crystal, symmetry, functional, volume of the conventional unit cell (hexagonal axes) [Å³], number of atoms in the cell
YSc3Ni4, R-3m, DFT (r2SCAN), 397.4, 24